{"formula": "Ni2Si3", "sg": "P63/mmc, hexagonal", "case": "dilute-limit Pd incorporation", "xc": "r2SCAN", "solution energy of Pd on the Ni site [eV]": -0.39, "ΔH_sol(Pd on Ni site) at saturation [eV]": 0.61, "Pd_Ni defect relaxation volume ΔV_rel [Å^3]": 7.4, "binding energy between a vacancy and substitutional palladium on the nickel site [eV]": 0.22}